DFT results

Crystal; Symmetry; Theory; Result
orthorhombic C8O4Se2; Pnnm; r²SCAN+D3(BJ); "unit cell volume 414.9 Å³; number of atoms in the cell 28; volume per atom 14.82 Å³"
hexagonal SrRh3B2 (strontium rhodium boride); P6/mmm; DFT-r2SCAN; unit cell volume (6 atoms) 80.82 Å³
NaZn2GaO4; I-42m; DFT-PBEsol; unit cell volume (16 atoms) 196.9 Å³
paramontroseite VO2; -; DFT-HSE06; "unit cell volume 128.8 Å³; number of atoms in the cell 12"